{"formula": "long-period superstructure epsilon-Cu3Sn", "xc": "PBE+D3", "unit cell volume [Å³]": 1106, "number of atoms in the cell": 80}
{"formula": "δ-TiH2", "sg": "Fm-3m", "xc": "PBEsol", "cell volume [Å³]": 83.81, "number of atoms in the cell": 12}
{"formula": "CdCl2-type Cl2Fe", "xc": "RPBE", "unit cell volume (hexagonal axes) [Å³]": 248.0, "number of atoms in the cell": 9}
{"formula": "C4H10F4SiS2", "sg": "P21/c", "xc": "r2SCAN+rVV10+SOC", "unit cell volume (84 atoms) [Å³]": 817.1, "volume per atom [Å³]": 9.728}
{"formula": "Cd2HgMg2S5", "sg": "Imm2", "xc": "r²SCAN", "unit cell volume [Å³]": 487.2, "number of formula units Z": 2}
{"formula": "LaPd2Zn2", "sg": "I4/mmm", "xc": "PBEsol", "conventional cell volume (10 atoms) [Å³]": 188.9}
{"formula": "O5Si2Zn", "sg": "Cccm", "xc": "r²SCAN", "conventional cell volume (Z = 4) [Å³]": 463.7, "volume per atom [Å³]": 14.49}
{"formula": "PtRh6V2", "sg": "C2/m", "xc": "r²SCAN", "unit cell volume [Å³]": 246.4, "number of atoms in the cell": 18}
{"formula": "Br3CdRb", "sg": "Pnma", "xc": "r2SCAN+rVV10", "cell volume V (20 atoms) [Å³]": 614.8}
{"formula": "GePt", "sg": "R-3m", "xc": "PBE", "unit-cell volume (hexagonal axes, Z = 6) [Å³]": 269.2}
{"formula": "Ga2S2Se2Sr", "sg": "Cccm", "xc": "r2SCAN+rVV10", "unit cell volume [Å³]": 700.3, "number of atoms in the cell": 28}
{"formula": "ZnIn2Se4", "sg": "Aem2", "xc": "PBEsol", "conventional cell volume [Å³]": 741.7, "number of atoms in the cell": 28}